Simulation summary

- RuCs<sub>2</sub>F<sub>6</sub> in Fm-3m: DFT-r2SCAN (remark: another spin order may be lower) total magnetic moment per formula unit 2.00 Bohr magnetons
- lead cobalt tungstate in C2/m, no. 12: r2SCAN+U magnetic moment per formula unit 0.00 μB
- FeNi$_{3}$Si$_{2}$ in P-3m1: DFT-PBEsol (remark: other calculations of this phase find no net moment) net magnetic moment 0.92 μB per formula unit
- Al$_{39}$AsP$_{40}$ in Cm: DFT-r2SCAN magnetic moment 0.00 μB per formula unit
- Ta$_{4}$Cu$_{3}$ in P6/mmm: DFT-r2SCAN magnetic moment 0.00 μB/formula unit
- post-perovskite CaPtO$_{3}$: DFT-r2SCAN total magnetic moment per formula unit 0.00 Bohr magnetons
- ZnGeAsP in Cc: DFT-r2SCAN total magnetic moment per formula unit 0.00 Bohr magnetons
- LuBC in Cmcm: r2SCAN+rVV10 magnetic moment per formula unit 0.00 μB
- BaCaSi$_{4}$ in P-3m1: DFT-r2SCAN total magnetic moment 0.00 μB/formula unit
- Ca$_{2}$SnGeTe$_{4}$ in Imma: r2SCAN+rVV10 net magnetic moment 0.00 μB per formula unit
- Ca3NiIrO6 in R-3c: PBE+U (remark: another spin order may be lower) magnetic moment per formula unit 1.00 μB
- V$_{2}$MoSe$_{6}$ in P4$_{2}$/mnm: DFT-PBEsol (remark: another spin order may be lower) magnetic moment per formula unit 0.59 μB
- Nb$_{2}$VMoO$_{6}$ in R3: DFT-PBEsol (remark: another spin order may be lower) total magnetic moment 2.33 μB/formula unit
- Sc$_{2}$WO$_{6}$ in P321: DFT-r2SCAN net magnetic moment 0.00 μB per formula unit
- Sc$_{2}$Ti$_{2}$Cu$_{8}$In$_{3}$Ga in I4/mmm: DFT-PBEsol (remark: another spin order may be lower) net magnetic moment 0.97 μB/formula unit
- Ag$_{8}$PbCd$_{15}$Ga$_{8}$S$_{32}$ in P1: r2SCANh net moment per formula unit 0.00 μB
- RbNi$_{2}$F$_{6}$ in Fd-3m: DFT-r2SCAN magnetic moment per formula unit 3.00 μB
- LiAs$_{3}$O$_{8}$ in C2/m: r2SCAN+rVV10 total magnetic moment per formula unit 0.00 Bohr magnetons
- HfOClF in P4$_{2}$/mmc: DFT-r2SCAN total magnetic moment per formula unit 0.00 Bohr magnetons
- MgGa$_{4}$ in Immm: DFT-PBE net magnetic moment 0.00 μB per formula unit
- half-Heusler NiMnSb in F-43m: DFT-r2SCAN magnetic moment 4.05 μB/formula unit
- TiNbN$_{2}$ in I4$_{1}$/amd: DFT-r2SCAN total spin moment 0.00 μB/formula unit
- Mg$_{5}$Mn$_{2}$Se$_{3}$Te$_{4}$ in R3m: DFT-HSE06 (remark: another spin order may be lower) magnetic moment 10.00 μB/formula unit
- NaTlS in Pnma: DFT-PBEsol total spin moment 0.00 μB/formula unit
- Ti$_{2}$O$_{3}$ in Fddd: r2SCAN+U magnetic moment 0.00 μB per formula unit
- La$_{5}$Ga in C2/m: DFT-r2SCAN (remark: the magnetic order is undecided) magnetic moment 0.30 μB/formula unit
- rock-salt LuS in Fm-3m: DFT-PBE magnetic moment per formula unit 0.00 μB
- Sr$_{2}$ZnTeO$_{6}$ in P2$_{1}$/c: DFT-r2SCAN total magnetic moment 0.00 μB/formula unit
- GdYZr$_{2}$Sb$_{2}$ in I4mm: r2SCAN+rVV10 magnetic moment 0.00 μB/formula unit
- Ni$_{4}$Zn$_{3}$Pb in P4/nmm: DFT-r2SCAN total magnetic moment 0.00 μB per formula unit
- ThCr2Si2-type NdCo₂P₂: DFT-r2SCAN magnetic moment per formula unit 4.72 μB
- WMoC in Pca21: DFT-r2SCAN magnetic moment 0.00 μB per formula unit